Calculations on AgAlTe$_{2}$ (R3m, #160) with MACE-MPA-0 (machine-learned potential) yield a conventional cell volume (hexagonal axes) of 383.5 Å³, a number of formula units Z of 3 and a volume per atom of 31.95 Å³.